- AuCdRbS2 [No. 54], at 300 K: r2SCAN+rVV10 lattice thermal conductivity (κl) along [100] 0.54 W m-1 K-1, κL,b 0.67 W m-1 K-1, lattice part of the thermal conductivity along c 0.59 W m-1 K-1
- HfO2 [Pca21], -0.75% uniaxial strain along [001]: PBEsol direction-averaged hole mass mh (harmonic mean) 2.012 m₀, E(ε) − E(0) 0.648 meV per atom, uniaxial tensile stress (negative in compression) -2.476 GPa
- MnMoLa2Si2C [No. 8]: r2SCAN number of electrons in occupied 5d states per La atom 2.1, number of electrons in occupied 4f states per La atom 0.2, occupied La 4f band centre relative to EF -1.91 eV, number of electrons in occupied 4d states per Mo atom 5.3, occupied Mo 4d band centre relative to EF -2.58 eV, number of electrons in occupied 3d states per Mn atom 5.6
- KCN [No. 9], at 2 GPa: r2SCAN calculated electronic band gap 5.2 eV
- HgZrAs2O8 [No. 12]: HSE06 calculated electronic band gap 4.7 eV
- Zn4FeSc2Ge2 [No. 139], spins ferromagnetic: BLYP (remark: doubtful: it includes the strain energy of another functional's geometry) formation energy per atom -0.3 eV/atom
- InF3 [No. 62]: r2SCAN+SOC spin-orbit-induced spin splitting in the valence band 0.00 meV, spin-splitting parameter α of the valence band 0.00 eV Å, spin-orbit-induced spin splitting in the conduction band 0.00 meV, linear spin-splitting coefficient of the conduction band 0.00 eV Å
- Ni2TiMgSb2 [No. 122]: r2SCAN ν of the strongest IR band 252 cm^-1, infrared intensity IIR of the strongest IR-active phonon 637 km/mol, IR intensity summed over all modes 1978 km/mol, maximum polar LO phonon wavenumber 288 cm^-1
- orthorhombic K2SO4(100) covered by orthorhombic AlGaN2(100) [wurtzite (11-20)]: r2SCAN+rVV10 work of separation W_sep 0.683 J/m^2, d_min (film–substrate) 1.92 Å, potential step due to the interface dipole 2.90 eV
- Al5V4 [No. 12]: r2SCAN stiffness coefficient c11 205 GPa, stiffness coefficient c12 68.6 GPa, stiffness coefficient c13 48.3 GPa, stiffness coefficient c22 186 GPa, stiffness coefficient c23 112 GPa, stiffness coefficient c33 218 GPa
- non-crystalline Se92Sb8: r2SCAN+rVV10 (remark: a learned potential made the glass) harmonic phonon specific heat at 500 K 0.298 J/(g K), harmonic phonon specific heat at 600 K 0.299 J/(g K)
- Fr3OI [No. 194]: r2SCAN+rVV10 Vzz at the I nucleus -0.76 ×10²¹ V/m², EFG asymmetry (I) 0.00, magnitude of CQ(I) 12.6 MHz, highest pure quadrupole resonance frequency of iodine 3.78 MHz
- double perovskite WFeSr2O6: r2SCAN+U Vzz at the Sr nucleus -3.70 ×10²¹ V/m², EFG asymmetry (Sr) 0.57, magnitude of CQ(Sr) 27.3 MHz, highest pure quadrupole resonance frequency of strontium 4.42 MHz, Vzz at the Fe nucleus 16.5 ×10²¹ V/m², EFG asymmetry (Fe) 0.22
- CaGa4O7 [C2/c], S substituting for O (site 1 of 4), 1 in 14: LDA (remark: doubtful: it includes the strain energy of another functional's geometry) substitution energy E_sub 3.2 eV
- CaYbSbI [R3m]: r2SCAN+rVV10 Vzz at the Ca nucleus 1.46 ×10²¹ V/m², EFG asymmetry (Ca) 0.00, magnitude of CQ(Ca) 1.44 MHz, highest pure quadrupole resonance frequency of calcium 0.308 MHz, Vzz at the Sb nucleus 4.87 ×10²¹ V/m², EFG asymmetry (Sb) 0.00
- Mg6Si2N [No. 225], (111) face, terminated by Mg3Si over N: r2SCAN directionally averaged tensile surface stress 1.1 N/m
- Sc3InO6 [No. 148]: HSE06+BSE lowest direct exciton binding energy 0.744 eV, excitation energy of the lowest-lying bright excitonic state 5.115 eV, BSE refractive index at 589 nm 2.089
- C12H12Br2CuN2O3 [P-1]: r2SCAN+rVV10 shifted to the HSE06 gap n(589 nm) at 20° from the a axis 1.58, n at 589 nm along the indicatrix axis 50° from the crystallographic c axis 1.86, refractive index at 589 nm in a direction 29° from the b axis 2.01
- CsPbTlCl6 [P312], -1% biaxial strain in the (11-20) plane: mBEEF volume 38 A^3/atom
- TiMgBi2O6 [No. 1]: r2SCAN Vzz at the Mg nucleus 0.71 ×10²¹ V/m², EFG asymmetry (Mg) 0.81, magnitude of CQ(Mg) 3.42 MHz, highest pure quadrupole resonance frequency of magnesium 0.932 MHz, Vzz at the Ti nucleus 3.13 ×10²¹ V/m², EFG asymmetry (Ti) 0.26
- Cu3Cr4Te8 [Imm2]: r2SCAN, from the optical spectrum free-carrier plasma energy 2.17 eV
- PtAgZn2 [Fm-3m]: r2SCAN shear elastic modulus 32.6 GPa, elastic modulus 91.1 GPa, Poisson coefficient 0.40, density 12.2 g/cm3, hydrostatic bulk modulus 150 GPa, universal anisotropy index A^U 9.5
- ZnO, Li_i–Li_Zn: PBE0 (remark: Li_Zn probably holds its hole too weakly here) binding energy Eb for Li_Zn¹⁻ + Li_i¹⁺ -> (Li_Zn–Li_i)⁰ (positive means attraction) 0.86 eV
- AlZnGd [No. 194]: r2SCAN ratio of absorption cross-section to particle volume for a small sphere suspended in water at wavelengths of 400 to 700 nm 17 μm²/μm³, ratio of absorption cross-section to particle volume for a small sphere suspended in water at wavelengths of 700 to 1350 nm 6.1 μm²/μm³